r2SCAN meta-GGA gives Al2SiB2 in P63cm, No. 185 a cell volume V (Z = 6) of 372.9 Å³ and a volume per atom of 12.43 Å³.
r2SCAN meta-GGA gives TiSe in P63/mmc, No. 194 a conventional cell volume (4 atoms) of 68.60 Å³ and a volume per atom of 17.15 Å³.
MACE-MPA-0 (machine-learned potential) predicts that NbAg2KS4 in I-42m, No. 121 has a unit cell volume of 425.1 Å³, a number of formula units Z of 2 and a volume per atom of 26.57 Å³.
DFT (PBEsol) gives TiFeTe in F-43m, No. 216 a cell volume (12 atoms) of 195.8 Å³.
MACE-MPA-0+D3(BJ) (machine-learned potential) gives ZnMgO2 in Pmc21, No. 26 a volume of the unit cell of 95.67 Å³, a number of formula units Z of 2 and a volume per atom of 11.96 Å³.
optB88-vdW gives GaRhHf in P-62m, No. 189 a cell volume of 151.9 Å³, a number of atoms in the cell of 9 and a volume per atom of 16.88 Å³.
r²SCAN+rVV10 gives YTl2Sb4O12Cl in P-31c, No. 163 a cell volume of 635.2 Å³ and a number of atoms in the cell of 40.
r2SCAN meta-GGA predicts that WIn2N4 in P21/c, No. 14 has a unit cell volume of 479.6 Å³ and a number of formula units Z of 4.